DFT results

monoclinic Pb2ScInBr8 in No. 10 / r2SCAN+rVV10 / formation energy relative to the convex hull 73 meV per atom / crystal binding energy relative to isolated atoms 3.31 eV per atom / ρ_calc 4.89 g/cm³ / heat of formation with spin-orbit effects included -1.185 eV per atom
monoclinic Rb3Sr2SbO6 in No. 12 / r²SCAN / formation energy relative to the convex hull 0.0 meV per atom / crystal binding energy relative to isolated atoms 4.24 eV per atom / ρ_calc 5.09 g/cm³ / heat of formation with spin-orbit effects included -2.119 eV per atom
CsGdZnTe3 in Cmcm / r2SCAN+rVV10 / me* 2.50 m0
tetragonal BaHfSn2O6 in No. 99 / LDA (remark: doubtful: it includes the strain energy of another functional's geometry) / formation energy from the elements -2.67 eV per atom
orthorhombic ordered Ge0.5Si0.5 in No. 51 / r²SCAN / F_vib(50 K) 49 meV per atom / F_vib(100 K) 46 meV per atom / F_vib(200 K) 34 meV per atom / F_vib(298 K) 13 meV per atom / F_vib(600 K) -92 meV per atom / F_vib(1000 K) -289 meV per atom
rhombohedral ZrSe2 in No. 160 / GFN1-xTB (tight binding) (remark: doubtful: it relaxed to a cell whose proportions differ from the given one's by over 8%) / average volume per atom 23.8 Å³/atom
Pr11Ni4In9 in Cmmm / r²SCAN / Drude plasma frequency 2.23 eV / root-mean-square Fermi velocity 2.81 ×10⁵ m/s / bulk resistivity × electron mean free path 31.7 ×10⁻¹⁶ Ω m² / minimum plasma frequency 1.47 eV / ħω_p (max) 3.14 eV / resistivity scaling figure of merit ρλ for the best axis 16.2 ×10⁻¹⁶ Ω m²
ordered GaTe0.5Se0.5, neutral V_Se in a sheet, supercell of 32 atoms / PBEsol / E_vac − E_CBM 4.61 eV
monolayer MoSi2N4 stacked on monolayer MoS2 / r2SCAN+rVV10 with HSE06 band edges (remark: this method failed a lab check: barrier for holes) / ΔEv (bottom layer relative to the top layer) -0.262 eV
tetragonal Zn3Mn9O16 in No. 115, at 600 kelvin / r2SCAN+U / 50% quantile of the κL-weighted phonon frequency distribution for a 100 nm grain size 87 1/cm / 90% quantile of the κL-weighted phonon frequency distribution for a 100 nm grain size 336 1/cm
hexagonal Ti6CoGe2 in No. 189 / r²SCAN / Drude plasma frequency 2.32 eV / root-mean-square Fermi velocity 2.16 ×10⁵ m/s / bulk resistivity × electron mean free path 22.5 ×10⁻¹⁶ Ω m² / minimum plasma frequency 1.69 eV / ħω_p (max) 3.24 eV / resistivity scaling figure of merit ρλ for the best axis 13.2 ×10⁻¹⁶ Ω m²
LaV0.75Cr0.25O3 in No. 62, configurationally random alloy / r2SCAN+U / heat of mixing 3.5 meV per atom / interaction parameter of mixing Ω_mix 0.093 eV per shared site / ρ_calc 6.55 g/cm³ / V/V_Vegard − 1 0.1 %
monoclinic NpGeBr6 in No. 12 / r2SCAN+rVV10 / absolute local spin moment on Np including SOC 2.83 Bohr magnetons
monoclinic Y2RhGe in No. 11 / r²SCAN / number of 4d electrons per yttrium atom in filled states 1.9 / EF-referenced center of mass of the occupied Y 4d partial DOS -1.92 eV / number of 4d electrons per rhodium atom in filled states 8.4 / EF-referenced center of mass of the occupied Rh 4d partial DOS -2.28 eV / number of 4s electrons per germanium atom in filled states 1.4 / EF-referenced center of mass of the occupied Ge 4s partial DOS -8.59 eV
cubic YZn2 in No. 227 / r²SCAN / electric field gradient Vzz at Y 0.00 ×10²¹ V/m² / electric field gradient Vzz at Zn 2.98 ×10²¹ V/m² / EFG asymmetry (Zn) 0.00 / Zn NQCC (absolute value) 8.80 MHz / max. NQR freq. (Zn) 2.64 MHz
cubic Mo in No. 229 / PBEsol+DMFT / maximum PM-phase persistent d-shell moment 0.067 Bohr magnetons / maximum short-time (τ = 0) d-shell moment 1.750 Bohr magnetons / quasiparticle mass enhancement 1.101